DFT results

Bi2MgF12 in No. 2 by GW (G₀W₀@r2SCAN) → calculated band gap 6.3 eV
PdPt5Zn6 in P2/m by r2SCAN → density of states at the Fermi energy 0.19 per eV per atom
K7NbP4 in No. 31 by r2SCAN+rVV10 → convex hull distance ΔE_hull 0.0 meV atom⁻¹, cohesive energy per atom 2.88 eV/atom, volumetric mass density 2.28 g cm⁻³
Cu2Be3O5 in I-4m2 by r2SCAN+U → formation energy per atom -2.1 eV/atom
Ni6GaSe2 in No. 107 by r2SCAN → main component Vzz of the EFG tensor at Ga -1.28 ×10²¹ V/m², ηQ(Ga) 0.01, unsigned quadrupole coupling constant (QCC) of Ga 5.30 MHz, position of the highest-frequency peak in the gallium NQR spectrum 2.65 MHz
Zr3RhIr2Zn3 in P-62m by r2SCAN → bulk elastic modulus 161 GPa
InMoO4 in No. 15, evaluated at temperature T = 600 K by r2SCAN+U → κL along a 3.4 W/(m·K), κL along b 1.9 W/(m·K), lattice thermal conductivity κl in the c direction 3.5 W/(m·K)
Hf2TiRh in P4/mmm, on the lattice of Hf2MnRh by r2SCAN+rVV10 → DOS within ~0.2 eV of EF 1.083 states/eV per atom, Fermi-surface average of vF 3.189 10⁵ m/s
CuIn2S3Cl in No. 166 by r2SCAN → formation energy per atom -0.8 eV/atom
NaLi3SiO4 in No. 88, Al_Si, under the most favorable growth conditions for the defect by r2SCAN with HSE06 band edges (remark: further charges may be stable) → formation energy in the +1 charge state with the Fermi level at the valence band maximum 1.63 eV, formation energy in the -1 charge state with the Fermi level at the valence band maximum 3.07 eV
ScAu6Zn6 in No. 71 by r2SCAN → volume-normalised absorption cross-section of a small spherical particle in water over 400–700 nm 16 μm²/μm³, volume-normalised absorption cross-section of a small spherical particle in water over 700–1350 nm 3.3 μm²/μm³
AgAsO2 in P21 by r2SCAN → shear modulus μ 17 GPa, Young's modulus 43 GPa
Sr2Ca3Si2N6 in No. 15 by an estimate of Ce³⁺'s light (r2SCAN+U ΔSCF and a learned potential's force constants) → estimated ΔE_Stokes(Ce³⁺) 0.63 eV, estimated FWHM of each of the two Ce³⁺ emission bands at room temperature 332 meV
CuGa2AsTe2 in No. 119 by r2SCAN → lowest energy change on exchanging the positions of two dissimilar atoms 0.65 eV
TiV5Al2C4 in P3m1 by r2SCAN → formation energy per atom -0.7 eV/atom
NiPt(CN)6 in No. 225 by HSE06 → calculated band gap 6.1 eV